A Co dopant on a Cu site in La2Cu2O5 [No. 55] (1-in-8 replacement) was studied in r2SCAN (remark: doubtful: the cells may be in different spin or electronic states, so their differences needn't come from the stated change), where its energy of substitution equals -1.45 eV.
Within PBEsol, Al substituting for Ge (site 5 of 5) in Sn3Ge5SeTe7 [P1] (1 in 10) is found to have an energy of substitution of -0.13 eV.
Within SevenNet-l3i5 (machine-learned potential), a Ru dopant on a Nb site in diniobium carbide [No. 164] (1-in-18 replacement) is found to have an energy of substitution of 0.99 eV.
A Lu dopant on a Sc site in ScRhCu4 [No. 216] (1-in-4 replacement) was studied in rev-vdW-DF2 (remark: doubtful: it includes the strain energy of another functional's geometry), where its energy of substitution equals -0.03 eV.